{"formula": "Ti₂InC MAX phase", "xc": "WC", "cell volume V [Å³]": 118.7, "number of atoms in the cell": 8}
{"formula": "KLaFeCl6", "sg": "P312", "xc": "SevenNet-l3i5 (machine-learned potential)", "cell volume V (9 atoms) [Å³]": 283.0}